{"compound": "Sr2InSbP", "space_group": "P21/m, no. 11", "method": "r²SCAN+rVV10", "theoretical density [g/cm3]": 4.52}